Simulation summary

Compound  Space group  Case  Method  Result
chalcopyrite copper gallium telluride  -  temperature: 600, bands: hse06, carriers: holes, doping: 19  AMSET without the carriers' screening of phonons (r2SCAN's bands fitted to HSE06's, with spin-orbit coupling)  hole mobility at 600 K (AMSET) 107 cm² V⁻¹ s⁻¹; hole drift mobility along the second-best axis at T = 600 K from AMSET 105 cm² V⁻¹ s⁻¹; fraction of hole scattering due to polar phonons in the pure crystal at 600 K 90 %; hole POP scattering rate at 600 K (undoped crystal) 32.5 per ps; hole drift mobility μ computed using AMSET at a carrier density of 10¹⁹ cm⁻³ and 600 K 76 cm² V⁻¹ s⁻¹; AMSET electrical conductivity at 600 K for a hole concentration of 10¹⁹ cm⁻³ 122 S/cm
copper antimony ditelluride  C2/m  -  AMSET without the carriers' screening of phonons (r2SCAN's bands fitted to HSE06's, with spin-orbit coupling)  hole mobility at 600 K (AMSET) 43 cm² V⁻¹ s⁻¹; (S²σ)_max for hole doping (AMSET, T = 600 K) 22.8 μW/(cm K²); Seebeck coefficient calculated with AMSET at 600 K and a hole concentration of 10¹⁹ cm⁻³ 378 μV/K; maximum p-type thermoelectric figure of merit at 600 K (assumed κ_L) 0.97; hole drift mobility along the second-best axis at T = 600 K from AMSET 46 cm² V⁻¹ s⁻¹; hole POP scattering rate at 600 K (undoped crystal) 92.6 per ps